Within r2SCAN+rVV10, amorphous Ge5Te89Se6 (at.%) (remark: a learned potential made the glass) is found to have a phonon entropy at 300 K of 6.16 k_B per atom and an E_ZPE of 17.0 meV per atom. amorphous Co56Hf18Fe12P14 (at.%) was studied in r²SCAN (remark: a learned potential made the glass), where its phonon entropy at 300 K equals 3.70 k_B per atom and its E_ZPE equals 36.6 meV per atom. Within r2SCAN+rVV10, amorphous (HfO2)0.636(Ta2O5)0.156(SiO2)0.208 (remark: a learned potential made the glass) is found to have a phonon entropy at 300 K of 2.33 k_B per atom and an E_ZPE of 75.2 meV per atom. Within r2SCAN+rVV10, amorphous C85Si9N6 at 3.176 g/cm³ (remark: a learned potential made the glass; the glass is under strong stress) is found to have a phonon entropy at 300 K of 0.600 k_B per atom and an E_ZPE of 158 meV per atom. Within r2SCAN+rVV10, amorphous Ge32Te20S48 (at.%) (remark: a learned potential made the glass) is found to have a phonon entropy at 300 K of 4.20 k_B per atom and an E_ZPE of 36.3 meV per atom. amorphous Si0.59B0.41O0.684N0.741 was studied in r2SCAN+rVV10 (remark: a learned potential made the glass; the cells have voids), where its phonon entropy at 300 K equals 1.31 k_B per atom and its E_ZPE equals 120 meV per atom. Within r2SCAN+rVV10, amorphous (ZrO2)0.4(HfO2)0.286(La2O3)0.143(TiO2)0.171 (remark: a learned potential made the glass) is found to have a phonon entropy at 300 K of 2.50 k_B per atom and an E_ZPE of 64.9 meV per atom. Within r2SCAN+rVV10, amorphous As33Se67 (at.%) (remark: a learned potential made the glass) is found to have a phonon entropy at 300 K of 5.12 k_B per atom and an E_ZPE of 25.7 meV per atom. Within r2SCAN+rVV10, amorphous (Ta2O5)0.342(SiO2)0.47(HfO2)0.188 (remark: a learned potential made the glass; the cells have voids) is found to have a phonon entropy at 300 K of 2.23 k_B per atom and an E_ZPE of 82.0 meV per atom. amorphous Co71Mo6B5P18 (at.%) was studied in r²SCAN (remark: a learned potential made the glass), where its phonon entropy at 300 K equals 3.31 k_B per atom and its E_ZPE equals 42.7 meV per atom. Within r2SCAN+rVV10, amorphous (HfO2)0.64(TiO2)0.36 (remark: a learned potential made the glass) is found to have a phonon entropy at 300 K of 2.27 k_B per atom and an E_ZPE of 70.8 meV per atom. Within r2SCAN+rVV10, amorphous Sb52Te48 (at.%) (remark: a learned potential made the glass) is found to have a phonon entropy at 300 K of 6.04 k_B per atom and an E_ZPE of 16.9 meV per atom. amorphous Ge20Sb7Te23S50 (at.%) was studied in r2SCAN+rVV10 (remark: a learned potential made the glass), where its phonon entropy at 300 K equals 4.41 k_B per atom and its E_ZPE equals 34.8 meV per atom. Within r2SCAN+rVV10, an amorphous solid of 80.0% TeO2, 15.0% Li2O, 5.0% Nb2O5 by moles (remark: a learned potential made the glass) is found to have a phonon entropy at 300 K of 2.75 k_B per atom and an E_ZPE of 63.8 meV per atom. amorphous Ti55Si20N25 (at.%) was studied in r²SCAN (remark: a learned potential made the glass), where its phonon entropy at 300 K equals 2.47 k_B per atom and its E_ZPE equals 59.0 meV per atom. amorphous Zr51Si29N20 (at.%) was studied in r²SCAN (remark: a learned potential made the glass), where its phonon entropy at 300 K equals 3.09 k_B per atom and its E_ZPE equals 47.7 meV per atom. amorphous Fe64Mo13B23 (at.%) was studied in r²SCAN (remark: a learned potential made the glass), where its phonon entropy at 300 K equals 3.02 k_B per atom and its E_ZPE equals 49.2 meV per atom. amorphous C58H42 (1.944 g/cm3) was studied in r2SCAN+rVV10 (remark: a learned potential made the glass; the glass is under strong stress), where its phonon entropy at 300 K equals 0.610 k_B per atom and its E_ZPE equals 230 meV per atom. Within r2SCAN+rVV10, amorphous (Ta2O5)0.77(La2O3)0.23 (remark: a learned potential made the glass) is found to have a phonon entropy at 300 K of 2.60 k_B per atom and an E_ZPE of 68.1 meV per atom. amorphous Co37Fe30B28C5 was studied in r²SCAN (remark: a learned potential made the glass), where its phonon entropy at 300 K equals 2.67 k_B per atom and its E_ZPE equals 57.5 meV per atom. Within r2SCAN+rVV10, amorphous Si72H23N5 (2.195 g/cm3) (remark: a learned potential made the glass) is found to have a phonon entropy at 300 K of 1.98 k_B per atom and an E_ZPE of 98.4 meV per atom. Within r2SCAN+rVV10, amorphous (HfO2)0.765(Al2O3)0.235 (remark: a learned potential made the glass) is found to have a phonon entropy at 300 K of 2.15 k_B per atom and an E_ZPE of 75.6 meV per atom. amorphous (SiO2)0.596(CaO)0.34(Al2O3)0.064 was studied in r2SCAN+rVV10 (remark: a learned potential made the glass), where its phonon entropy at 300 K equals 1.96 k_B per atom and its E_ZPE equals 90.8 meV per atom. Within r2SCAN+rVV10, amorphous Ge46In16Se38 (remark: a learned potential made the glass) is found to have a phonon entropy at 300 K of 4.82 k_B per atom and an E_ZPE of 26.1 meV per atom. amorphous Ge6Sb45Se49 (at.%) was studied in r2SCAN+rVV10 (remark: a learned potential made the glass), where its phonon entropy at 300 K equals 5.41 k_B per atom and its E_ZPE equals 21.9 meV per atom. Within r2SCAN+rVV10, amorphous Sn7Se93 (at.%) (remark: a learned potential made the glass) is found to have a phonon entropy at 300 K of 5.41 k_B per atom and an E_ZPE of 23.8 meV per atom. amorphous Hf0.4La0.36Zr0.24O1.213N0.404 was studied in r2SCAN+rVV10 (remark: a learned potential made the glass), where its phonon entropy at 300 K equals 2.72 k_B per atom and its E_ZPE equals 60.9 meV per atom. Within r2SCAN+rVV10, amorphous (SiO2)0.872(Na2O)0.064(CaO)0.064 (remark: a learned potential made the glass) is found to have a phonon entropy at 300 K of 1.85 k_B per atom and an E_ZPE of 98.6 meV per atom. Within r2SCAN+rVV10, amorphous Hf62Si38 oxynitride with 37% N (remark: a learned potential made the glass) is found to have a phonon entropy at 300 K of 2.12 k_B per atom and an E_ZPE of 82.6 meV per atom. Within r²SCAN, amorphous Zr64Si36 (at.%) (remark: a learned potential made the glass) is found to have a phonon entropy at 300 K of 3.68 k_B per atom and an E_ZPE of 37.0 meV per atom. amorphous Mo77Si23 (at.%) was studied in r²SCAN (remark: a learned potential made the glass), where its phonon entropy at 300 K equals 3.56 k_B per atom and its E_ZPE equals 38.3 meV per atom. amorphous (La2O3)0.444(TiO2)0.421(Al2O3)0.06(HfO2)0.075 was studied in r2SCAN+rVV10 (remark: a learned potential made the glass), where its phonon entropy at 300 K equals 2.69 k_B per atom and its E_ZPE equals 61.3 meV per atom.